Simulation summary

Within r²SCAN+U, Ba2NiFe10Sn2O22 in P-3m1 (at 600 K) is found to have a frequency below which heat is carried in 100 nm grains (50%) of 62 cm-1 and a frequency below which heat is carried in 100 nm grains (90%) of 267 cm-1.

Within DFT (r2SCAN), Ca₄Hf₄O₁₁ in Pm, no. 6 (for T = 300 K) is found to have a frequency below which heat is carried in 100 nm grains (50%) of 67 cm-1 and a frequency below which heat is carried in 100 nm grains (90%) of 295 cm-1.